{"compound": "In3AsSe3", "space_group": "Cm, no. 8", "system": "600 K", "method": "r²SCAN+rVV10", "grain-interior phonon thermal conductivity parallel to a at 100 nm grain size [W/(m K)]": 0.68, "b-axis κph within one 100 nm crystallite [W/(m K)]": 1.2, "c-axis κph within one 100 nm crystallite [W/(m K)]": 0.62}
{"compound": "Cu2ZnGeTe2S2", "space_group": "Fmm2, no. 42", "system": "300 K", "method": "DFT (r2SCAN)", "grain-interior phonon thermal conductivity parallel to a at 100 nm grain size [W/(m K)]": 3.5, "b-axis κph within one 100 nm crystallite [W/(m K)]": 3.1, "c-axis κph within one 100 nm crystallite [W/(m K)]": 2.0}
{"compound": "GeSb", "space_group": "C2/m, no. 12", "system": "300 K", "method": "r²SCAN+rVV10", "grain-interior phonon thermal conductivity parallel to a at 100 nm grain size [W/(m K)]": 1.9, "b-axis κph within one 100 nm crystallite [W/(m K)]": 7.1, "c-axis κph within one 100 nm crystallite [W/(m K)]": 2.2}
{"compound": "InAlMoO6", "space_group": "P42nm, no. 102", "system": "600 K", "method": "DFT (r2SCAN)", "grain-interior phonon thermal conductivity parallel to a at 100 nm grain size [W/(m K)]": 3.6, "b-axis κph within one 100 nm crystallite [W/(m K)]": 3.6, "c-axis κph within one 100 nm crystallite [W/(m K)]": 2.8}
{"compound": "Y2FeRuO7", "space_group": "Imma, no. 74", "system": "300 K", "method": "r²SCAN+U", "grain-interior phonon thermal conductivity parallel to a at 100 nm grain size [W/(m K)]": 2.3, "b-axis κph within one 100 nm crystallite [W/(m K)]": 2.2, "c-axis κph within one 100 nm crystallite [W/(m K)]": 2.1}
{"compound": "CuIn5Se4S4", "space_group": "P-42m, no. 111", "system": "600 K", "method": "r²SCAN+rVV10", "grain-interior phonon thermal conductivity parallel to a at 100 nm grain size [W/(m K)]": 1.3, "b-axis κph within one 100 nm crystallite [W/(m K)]": 1.3, "c-axis κph within one 100 nm crystallite [W/(m K)]": 0.90}
{"compound": "CuAsTe3", "space_group": "Cmc21, no. 36", "system": "300 K", "method": "r²SCAN+rVV10", "grain-interior phonon thermal conductivity parallel to a at 100 nm grain size [W/(m K)]": 1.2, "b-axis κph within one 100 nm crystallite [W/(m K)]": 0.48, "c-axis κph within one 100 nm crystallite [W/(m K)]": 0.55}
{"compound": "KV(HPO3)2", "space_group": "Cmc21, no. 36", "system": "300 K", "method": "r²SCAN+U", "grain-interior phonon thermal conductivity parallel to a at 100 nm grain size [W/(m K)]": 2.0, "b-axis κph within one 100 nm crystallite [W/(m K)]": 2.0}
{"compound": "Ca3AlN3", "space_group": "Cmce, no. 64", "system": "300 K", "method": "DFT (r2SCAN)", "grain-interior phonon thermal conductivity parallel to a at 100 nm grain size [W/(m K)]": 2.8, "b-axis κph within one 100 nm crystallite [W/(m K)]": 3.8, "c-axis κph within one 100 nm crystallite [W/(m K)]": 3.2}
{"compound": "Cs3Sc2Cl9", "space_group": "R-3c, no. 167", "system": "300 K", "method": "r²SCAN+rVV10", "grain-interior phonon thermal conductivity parallel to a at 100 nm grain size [W/(m K)]": 0.51, "b-axis κph within one 100 nm crystallite [W/(m K)]": 0.51, "c-axis κph within one 100 nm crystallite [W/(m K)]": 0.60}
{"compound": "AgSiF6", "space_group": "P-1, no. 2", "system": "300 K", "method": "DFT (r2SCAN)", "grain-interior phonon thermal conductivity parallel to a at 100 nm grain size [W/(m K)]": 3.1, "b-axis κph within one 100 nm crystallite [W/(m K)]": 2.2, "c-axis κph within one 100 nm crystallite [W/(m K)]": 3.5}
{"compound": "Zr3O3N2", "space_group": "Cmcm, no. 63", "system": "300 K", "method": "DFT (r2SCAN)", "grain-interior phonon thermal conductivity parallel to a at 100 nm grain size [W/(m K)]": 8.6, "b-axis κph within one 100 nm crystallite [W/(m K)]": 6.1, "c-axis κph within one 100 nm crystallite [W/(m K)]": 9.1}
{"compound": "Rh2(SeO3)3", "space_group": "P63/m, no. 176", "system": "300 K", "method": "DFT (r2SCAN)", "grain-interior phonon thermal conductivity parallel to a at 100 nm grain size [W/(m K)]": 2.2, "b-axis κph within one 100 nm crystallite [W/(m K)]": 2.2, "c-axis κph within one 100 nm crystallite [W/(m K)]": 6.5}
{"compound": "BeAl2O4", "space_group": "Pnma", "system": "at 300 K", "method": "DFT (r2SCAN)", "grain-interior phonon thermal conductivity parallel to a at 100 nm grain size [W/(m K)]": 13, "b-axis κph within one 100 nm crystallite [W/(m K)]": 20, "c-axis κph within one 100 nm crystallite [W/(m K)]": 19}
{"compound": "PtAsS4", "space_group": "C2/m", "system": "at 600 K", "method": "r²SCAN+rVV10", "remark": "metallic, and in good metals electrons carry most of the heat; the lattice part leaves out scattering by electrons, so may be too high", "grain-interior phonon thermal conductivity parallel to a at 100 nm grain size [W/(m K)]": 0.52, "b-axis κph within one 100 nm crystallite [W/(m K)]": 3.7, "c-axis κph within one 100 nm crystallite [W/(m K)]": 4.4}
{"compound": "CaMgZnF6", "space_group": "P-31c, no. 163", "system": "300 K", "method": "DFT (r2SCAN)", "grain-interior phonon thermal conductivity parallel to a at 100 nm grain size [W/(m K)]": 4.4, "b-axis κph within one 100 nm crystallite [W/(m K)]": 4.4, "c-axis κph within one 100 nm crystallite [W/(m K)]": 3.3}
{"compound": "CsHoSiS4", "space_group": "P212121, no. 19", "system": "300 K", "method": "r²SCAN+rVV10", "grain-interior phonon thermal conductivity parallel to a at 100 nm grain size [W/(m K)]": 0.85, "b-axis κph within one 100 nm crystallite [W/(m K)]": 1.3, "c-axis κph within one 100 nm crystallite [W/(m K)]": 0.39}
{"compound": "Ca5Sn2P6", "space_group": "Pbam", "system": "at 600 K", "method": "DFT (r2SCAN)", "grain-interior phonon thermal conductivity parallel to a at 100 nm grain size [W/(m K)]": 0.92, "b-axis κph within one 100 nm crystallite [W/(m K)]": 0.77, "c-axis κph within one 100 nm crystallite [W/(m K)]": 1.5}
{"compound": "C5A3 (Ca5Al6O14)", "system": "600 K", "method": "DFT (r2SCAN)", "grain-interior phonon thermal conductivity parallel to a at 100 nm grain size [W/(m K)]": 2.1, "b-axis κph within one 100 nm crystallite [W/(m K)]": 2.0, "c-axis κph within one 100 nm crystallite [W/(m K)]": 1.7}
{"compound": "YBiMg2O6", "space_group": "R3, no. 146", "system": "300 K", "method": "DFT (r2SCAN)", "grain-interior phonon thermal conductivity parallel to a at 100 nm grain size [W/(m K)]": 4.6, "b-axis κph within one 100 nm crystallite [W/(m K)]": 4.6, "c-axis κph within one 100 nm crystallite [W/(m K)]": 4.4}
{"compound": "V3O7", "space_group": "Pmmn, no. 59", "system": "300 K", "method": "r²SCAN+U+rVV10", "grain-interior phonon thermal conductivity parallel to a at 100 nm grain size [W/(m K)]": 7.4, "b-axis κph within one 100 nm crystallite [W/(m K)]": 5.1, "c-axis κph within one 100 nm crystallite [W/(m K)]": 3.0}
{"compound": "SrHg2O2Cl2", "space_group": "P21/c", "system": "at 300 K", "method": "DFT (r2SCAN)", "grain-interior phonon thermal conductivity parallel to a at 100 nm grain size [W/(m K)]": 0.91, "b-axis κph within one 100 nm crystallite [W/(m K)]": 0.88, "c-axis κph within one 100 nm crystallite [W/(m K)]": 0.81}
{"compound": "Al5As3S3", "space_group": "Pmm2", "system": "at 600 K", "method": "DFT (r2SCAN)", "grain-interior phonon thermal conductivity parallel to a at 100 nm grain size [W/(m K)]": 8.3, "b-axis κph within one 100 nm crystallite [W/(m K)]": 2.8, "c-axis κph within one 100 nm crystallite [W/(m K)]": 4.2}
{"compound": "Ba2SrRuO6", "space_group": "I4/m", "system": "at 300 K", "method": "DFT (r2SCAN)", "grain-interior phonon thermal conductivity parallel to a at 100 nm grain size [W/(m K)]": 1.1, "b-axis κph within one 100 nm crystallite [W/(m K)]": 1.1, "c-axis κph within one 100 nm crystallite [W/(m K)]": 1.1}